First-principles data

- Y4SbTe3 (space group P-3m1): DFT-r2SCAN total spin moment 0.00 μB/formula unit
- Cu4TiS4 (space group I-42m): DFT-r2SCAN total spin moment 0.00 μB/formula unit